| formula | space group | case | theory | remark | result |
|---|---|---|---|---|---|
| KGeON | Pca2_1, No. 29 | - | DD-RSH-CAM with spin-orbit coupling | - | computed DD-RSH-CAM minimum direct gap minus fundamental gap 0.01 eV |
| Y6MnSi2S14 | P3, No. 143 | - | DFT-r2SCAN | - | Y phonon band center 136 1/cm; Mn phonon band center 150 1/cm; Si phonon band center 398 1/cm; S phonon band center 247 1/cm |
| ZnGa11 | P6/mmm | - | DFT-r2SCAN | - | CIELAB lightness L* 98; CIELAB a* 0.00; b* coordinate in CIELAB colour space 0.00; CIELAB chroma 0.00 |
| ordered Sn0.2Ge0.7Si0.1 | P1, No. 1 | - | MACE-MPA-0 (machine-learned potential) | - | E_form 0.04 eV per atom |
| B20 CoSi | P213 | dilute P solute | DFT-r2SCAN | it replaces Si; with a chemical potential of -0.96 eV for the replaced atom | ΔH_sol (elemental solute reference) -0.42 eV |
| Cu2MgO4 (copper magnesium oxide) | I4_1/a, No. 88 | - | GW (G₀W₀@r2SCAN) | - | Z_VBM 0.66; CBM quasiparticle weight Z 0.67 |
| ScInAl2N4 (scandium indium aluminum nitride) | Cmmm, No. 65 | - | AM05 | doubtful: it includes the strain energy of another functional's geometry | E_form -1.01 eV per atom |
| Bi2TeO6 | P2_1/c, No. 14 | - | DFT-r2SCAN | - | shear modulus 21.6 GPa; elastic modulus (E) 52.6 GPa; ν 0.22; crystallographic density D_x 7.30 g cm⁻³; bulk modulus (K) 28.4 GPa; universal anisotropy 2.6 |
| Pd-Au compound Pd7Au5 | C2/m, No. 12 | - | MACE-MPA-0 (machine-learned potential) | - | G_H 41.16 GPa; VRH Young's modulus 112.8 GPa; ν_H 0.370; polycrystalline P-wave velocity 3.725 km/s; transverse sound velocity v_t of the polycrystalline aggregate 1.690 km/s; θ_D from elastic constants 222.3 K |
| Fe2B7 (iron boride) | Pbam, No. 55 | - | DFT-r2SCAN | the magnetic order is undecided | maximum atomic magnetic moment μ_max 1.25 μ_B; μ_0M 0.00 T; unsigned degree of spin polarisation at E_F 0.00 %; lowest energy among non-FM spin configurations, referenced to FM -27 meV per magnetic atom |
| NaGaSe2O8 | C2/m, No. 12 | - | DFT-HSE06 | - | minimum optical phonon frequency ω_min at the Γ point (imaginary modes negative) 74.84 1/cm |
| Mn-Fe-Pt compound MnFe8Pt3 | P2/m, No. 10 | - | DFT-PBEsol | not the ground state | magnetic moment 2.02 μ_B/atom |
| La-Pd-Au-Sn compound LaPdAuSn2 | P2_1/m, No. 11 | - | DFT-r2SCAN | - | average Bader volume of La 23.9 Å3; average Bader volume of Pd 23.1 Å3; average Bader volume of Au 25.0 Å3; average Bader volume of Sn 22.6 Å3 |
| UCu4Ag | F-43m | (110) surface, ending in half a plane of Cu over UCu2Ag | DFT-r2SCAN | - | magnetic moment within the atomic spheres of the uppermost U atoms 2.58 μ_B |
| C5H5BO4 | P2_1/c, No. 14 | - | r2SCAN+rVV10 | - | computed E_g (direct) 2.69 eV |
| Pt3Pd3GeSi2 | P3 | - | HISS | - | average DOS within approximately ±0.4 eV of the Fermi level 0.144 states/eV per atom |